Calculated properties

crystal; space group; method; result
MgMn4O8; Pc; r2SCAN+U; "effective hole mass along a direction tilted 18° from the normal to the b–c plane 1.3 m_0; hole mass 18° off the c-axis 3.1 m_0; hole effective mass along [010] 3.3 m_0"
AmAuBr6; C2/m, monoclinic; r2SCAN+rVV10; "hole effective mass along [010] 6.5 m_0; hole band mass in a direction inclined at 9° to [100] 22 m_0"
EuGe2InO7; C2, monoclinic; r²SCAN; "hole effective mass along [010] 4.3 m_0; effective hole mass along a direction tilted 3° from the normal to the b–c plane 6.9 m_0; hole mass 3° off the c-axis 18 m_0"
C8H9I3O2Te; P-1, triclinic; r2SCAN+rVV10; "hole mass 6° off the c-axis 0.48 m_0; hole effective mass at 21° from the b axis 5.2 m_0"
C14H16Ag2F6N6O8S2; C2/m, monoclinic; r2SCAN+rVV10; "hole effective mass along [010] 1.6 m_0; m*h (22° off [101]) 2.4 m_0"
CsP; P212121; r2SCAN+rVV10; "hole effective mass along a 0.42 m_0; hole effective mass along [010] 2.0 m_0; effective hole mass along the crystallographic c axis 2.0 m_0"
Ba2IInO3; P4/nmm, tetragonal; r2SCAN+rVV10; hole effective mass in the ab plane 1.1 m_0
Ba3Ga4O9; P-1, triclinic; r²SCAN; "effective hole mass along a direction tilted 30° from the normal to the b–c plane 6.9 m_0; m*h (18° off [1−11]) 13 m_0; hole effective mass at 19° from the normal to the ac plane 18 m_0"
C17H11Cl2CuN3; P-1; r2SCAN+rVV10; "hole band mass in a direction inclined at 2° to [100] 7.4 m_0; hole effective mass at 14° from the b axis 46 m_0"
AgCl4Mg; P2_1/c, monoclinic; r2SCAN+rVV10; "hole effective mass along a 2.9 m_0; hole effective mass along [010] 3.1 m_0; out-of-plane hole effective mass (⊥ ab) 16 m_0"
Cs2TlAs; Amm2; r2SCAN+rVV10; "hole effective mass along a 1.8 m_0; hole effective mass along [010] 2.5 m_0; effective hole mass along the crystallographic c axis 3.2 m_0"
beta-OPPrZn; R-3m, rhombohedral; r²SCAN; "hole effective mass in the ab plane 0.35 m_0; effective hole mass along the crystallographic c axis 4.4 m_0"
At2FrRb; R-3m, rhombohedral; r2SCAN+rVV10; "hole effective mass in the ab plane 2.3 m_0; effective hole mass along the crystallographic c axis 2.4 m_0"
BiCd2O6P; Cmc2_1, orthorhombic; r²SCAN; "effective hole mass along the crystallographic c axis 0.74 m_0; hole effective mass along [010] 27 m_0"
CsTlCuCl4; P21/m; r2SCAN+rVV10; "hole effective mass along [010] 3.5 m_0; hole band mass in a direction inclined at 2° to [100] 9.1 m_0; valence-band hole effective mass at an angle of 2° to the reciprocal axis c* 18 m_0"
C7H6CoN4; C2/c, monoclinic; r2SCAN+rVV10; "hole effective mass along a 3.1 m_0; hole effective mass along [010] 13 m_0"
CeK2O8P2; I4_1/amd, tetragonal; r²SCAN; "hole effective mass in the ab plane 2.0 m_0; effective hole mass along the crystallographic c axis 6.2 m_0"
CoMg30O32V; P4/mmm, tetragonal; r2SCAN+U; effective hole mass along the crystallographic c axis 9.7 m_0
CdGaWO5; C2/c; r2SCAN+U; "hole mass 2° off the c-axis 0.93 m_0; hole effective mass along [010] 2.6 m_0; effective hole mass along a direction tilted 2° from the normal to the b–c plane 6.8 m_0"
Ba4CaSe5; R-3m, rhombohedral; r2SCAN+rVV10; "hole effective mass in the ab plane 1.2 m_0; effective hole mass along the crystallographic c axis 1.3 m_0"
ClNO6; C2/c, monoclinic; r2SCAN+rVV10; "hole effective mass along [010] 13 m_0; hole mass 16° off the c-axis 14 m_0; effective hole mass along a direction tilted 16° from the normal to the b–c plane 17 m_0"
Ba3Cl4Li2O7V2; C2/m, monoclinic; r²SCAN; hole effective mass along [010] 15 m_0
LaHPo; P-6m2; r²SCAN; "hole effective mass in the ab plane 0.74 m_0; effective hole mass along the crystallographic c axis 3.7 m_0"
Ba3FeNaO6; R-3c, rhombohedral; r2SCAN+U; "hole effective mass in the ab plane 5.4 m_0; effective hole mass along the crystallographic c axis 4.2 m_0"